Calculated properties

magnesium gallium rhodium oxide (MgGaRhO4) (P4122) / DFT-r2SCAN / volume 10 A^3/atom
barium rhodium platinum germanide (BaRhPtGe2) (I-4m2) / DFT-r2SCAN / nearest-neighbour Pt–Ge distance 2.47 Å / nearest-neighbour Rh–Ge distance 2.47 Å / nearest-neighbour Ba–Ge distance 3.46 Å
barium iron selenide (BaFe2Se3) (Pmc21) / r2SCAN+rVV10 / conduction-band density-of-states effective mass 15 mₑ / conduction band effective density of states N_c at 300 K 1.5e+21 per cm³ / splitting between the lowest CB and the next like-spin CB 0.00 eV / valence-band hole effective mass 5.8 mₑ / m_dh* 6.9 mₑ / valence-band effective DOS at 300 K 4.6e+20 per cm³
lithium copper oxide (LiCuO) (I4/mmm), holes / HSE06+SOC / S at carrier concentration 1e+18 cm⁻³ and T = 300 K 583 μV K⁻¹ / S at carrier concentration 1e+19 cm⁻³ and T = 300 K 386 μV K⁻¹ / S at carrier concentration 1e+20 cm⁻³ and T = 300 K 200 μV K⁻¹ / S at carrier concentration 1e+21 cm⁻³ and T = 300 K 65 μV K⁻¹
PtSnS2Te2 (P2/m) / rVV10 (remark: doubtful: it relaxed to a cell whose proportions differ from the given one's by over 8%) / lowest ω_opt(Γ) (< 0 if imaginary) 70.17 cm-1
SnSbBS4 (P21) / r2SCAN and r2SCAN+rVV10 / largest linear electro-optic coefficient 11.2 pm/V / max. electro-optic FOM (n³r) 180 pm/V / largest electro-optic n³r normalised to the permittivity along the field 6.12 pm/V
lanthanum copper germanide (LaCu2Ge2) (P4/nmm) / DFT-r2SCAN / imaginary part of the interband dielectric function at 3 eV 13 / imaginary part of the interband dielectric function at 5 eV 7.7
intermetallic TiPt8 (I4/mmm) / DFT-r2SCAN / average QTAIM charge of Ti 1.72 e / average QTAIM charge of Pt -0.22 e